Computed values

Calculations on TaTiVMo5 [I4mm, no. 107] with r2SCAN+SOC yield a unit cell volume (16 atoms) of 248.3 Å³. Calculations on Ta2W6NbMo [Amm2, no. 38] with r2SCAN yield a unit cell volume (20 atoms) of 327.8 Å³ and a volume per atom of 16.39 Å³. With LDA, we obtain for cubic GeTe [Fm-3m, no. 225] a volume of the unit cell of 207.8 Å³ and a number of formula units Z of 4. Calculations on FrCsPb2F6 [Fm-3m, no. 225] with PBEsol yield a conventional cell volume of 897.7 Å³ and a number of atoms in the cell of 40. With PBE, we obtain for InN [P63/mmc] a unit cell volume (8 atoms) of 107.9 Å³. With HSE06, we obtain for AgGeSb [P6_3mc, no. 186] a volume of the conventional unit cell of 143.3 Å³ and a number of atoms in the cell of 6. With r2SCAN, we obtain for SnCd3Se4 [I4/mmm, no. 139] a unit cell volume of 384.3 Å³ and a number of formula units Z of 2. Calculations on ZnCd3Te2Se2 [Fmm2] with r2SCAN yield a volume of the conventional unit cell (32 atoms) of 967.1 Å³. Calculations on In3GaP4 [P-43m, no. 215] with PBE yield a conventional cell volume of 199.6 Å³ and a number of formula units Z of 1. Calculations on Zr5Pb3O [P6_3/mcm, no. 193] with PBEsol yield a conventional cell volume (Z = 2) of 359.5 Å³. Calculations on Hg3ZnSTe3 [Amm2, no. 38] with r2SCAN+SOC yield a volume of the unit cell of 495.2 Å³ and a number of formula units Z of 2. Calculations on Zr2Ta3Si4 [P2_1/c, no. 14] with r2SCAN yield a conventional cell volume (18 atoms) of 297.0 Å³. Calculations on LiSrP [P6_3/mmc, no. 194] with LDA yield a conventional cell volume of 125.6 Å³ and a number of formula units Z of 2. With PBE, we obtain for SrMgO2 [R-3m, no. 166] a volume of the conventional unit cell (hexagonal axes, 12 atoms) of 164.9 Å³ and a volume per atom of 13.75 Å³. Calculations on Al4SbAs3 [P-43m] with r2SCAN+rVV10 yield a cell volume (8 atoms) of 194.1 Å³. With AM05, we obtain for Z-phase NbCrN a cell volume of 65.02 Å³ and a number of atoms in the cell of 6. Calculations on Ce4PdGa12 [Im-3m] with r2SCAN yield a volume of the unit cell (Z = 2) of 664.4 Å³ and a volume per atom of 19.54 Å³. With SevenNet-l3i5 (machine-learned potential), we obtain for Li3P [Fm-3m, no. 225] a unit cell volume of 209.4 Å³ and a number of formula units Z of 4. Calculations on perovskite LiNiH3 with HSE06 yield a unit cell volume (5 atoms) of 33.14 Å³. With HSE06, we obtain for Ba2MnTeO6 [P4/mmm, no. 123] a unit-cell volume (Z = 1) of 139.5 Å³. With PBEsol, we obtain for CdZnHf4O10 [Amm2, no. 38] a conventional cell volume of 437.9 Å³ and a number of formula units Z of 2. Calculations on Rb2YbCl4 [I4/mmm, no. 139] with HSE06 yield a unit-cell volume of 489.2 Å³ and a number of atoms in the cell of 14. Calculations on LaY7O12 [I2_12_12_1, no. 24] with r2SCAN yield a unit-cell volume of 1228 Å³, a number of formula units Z of 4 and a volume per atom of 15.35 Å³. Calculations on MgS2 [Pa-3, no. 205] with rSCAN yield a unit cell volume of 227.2 Å³ and a number of formula units Z of 4.